Sb10Se3 (space group R-3m) by r²SCAN+D4 → formation energy -0.09 eV per atom
CaO4V2 (space group Cmcm) by optPBE-vdW (remark: not the ground state; doubtful: it includes the strain energy of another functional's geometry) → formation energy -2.70 eV per atom
LiNbO3-type NiO3Pb by r²SCAN+U → formation energy -1.15 eV per atom
Hf2O8SnTi (space group Cmm2) by DFT (r2SCAN) → formation energy -3.15 eV per atom
Cl6CsV (space group C2/m) by SevenNet-0 (machine-learned potential) → formation energy -1.36 eV per atom
In4GaN5 (space group Immm) by DFT (r2SCAN) → formation energy 0.07 eV per atom
Fe2Ga5Zn (space group P42/m) by DFT (r2SCAN) → formation energy -0.06 eV per atom
La2Mg6Sn3 (space group P-62m) by DFT (r2SCAN) → formation energy -0.46 eV per atom